DFT results

At the PBEsol level, cubic TiMnRhSn (space group F-43m, no. 216) shows a unit-cell volume of 231.1 Å³, a number of formula units Z of 4 and a volume per atom of 14.44 Å³.

According to PET-OMAD-S (machine-learned potential), trigonal hafnium(IV) silicate (space group P-3m1, no. 164) has a volume of the conventional unit cell (12 atoms) of 267.3 Å³.

At the PBE level, monoclinic PtNi3Si4 (space group Pm, no. 6) shows a unit-cell volume of 104.2 Å³ and a number of atoms in the cell of 8.

At the PBEsol level, orthorhombic NaBiZr2O6 (space group Imm2, no. 44) shows a unit cell volume (Z = 2) of 265.9 Å³.

According to PBEsol, delta-tantalum(III) nitride (space group Fm-3m, no. 225) has a unit-cell volume of 83.94 Å³ and a number of atoms in the cell of 8.

According to MACE-MPA-0 (machine-learned potential), orthorhombic Ta5CrC6 (space group Cmmm, no. 65) has a unit cell volume (24 atoms) of 259.8 Å³.

According to r2SCAN+rVV10, tetragonal Li6Mg5In4Cl20 (space group I4/mmm, no. 139) has a unit cell volume (Z = 2) of 1492 Å³.

At the PBEsol level, monoclinic RuPtRh2Ni2 (space group C2/m, no. 12) shows a cell volume V of 153.6 Å³ and a number of atoms in the cell of 12.